DFT results

rhombohedral InGaAsBi (R3m) by DFT (LDA) -> volume of the conventional unit cell (hexagonal axes, Z = 3) 348.4 Å³
orthorhombic Mg2SbAsO6 (Cmcm) by DFT-PBEsol -> unit-cell volume 520.0 Å³, number of atoms in the cell 40, volume per atom 13.00 Å³
triclinic Ca15Ge8SiO32 (P1) by r²SCANh -> unit-cell volume (Z = 1) 802.5 Å³
monoclinic InGa2AlAs2P2 (P2) by PET-OMat-S (machine-learned potential) -> unit cell volume 188.7 Å³, number of formula units Z 1
GeSiO4 (I-4) by DFT-HSE06 -> volume of the conventional unit cell 189.2 Å³, number of atoms in the cell 12
monoclinic Rb2Na2AuBr2Cl (P2/m) by DFT (LDA) -> unit cell volume (8 atoms) 248.1 Å³
cubic Cs2GeF6 (Fm-3m) by DFT-r2SCAN -> volume of the conventional unit cell 725.4 Å³, number of formula units Z 4, volume per atom 20.15 Å³
PbZn4Se5 (R3m) by DFT-PBEsol -> cell volume V (hexagonal axes, 30 atoms) 744.9 Å³
KP3S2 (P21/m) by DFT-r2SCAN -> unit cell volume 309.8 Å³, number of atoms in the cell 12
monoclinic CsAsS3 (P21) by r²SCAN+rVV10 -> unit-cell volume (10 atoms) 296.6 Å³
orthorhombic Ca2TiO4 (Pbam) by DFT-HSE06 -> cell volume 169.0 Å³, number of atoms in the cell 14
orthorhombic Hg4MgZnSe4Te2 (C222) by vdW-DF-cx -> volume of the conventional unit cell (24 atoms) 693.3 Å³